AlBN$_2$ (No. 115) by PET-OMAD-S (machine-learned potential) → cell volume V (4 atoms) 32.26 Å³, volume per atom 8.065 Å³
cubic LaFeO$_3$ by DFT-r2SCAN → conventional cell volume (Z = 1) 58.82 Å³, volume per atom 11.76 Å³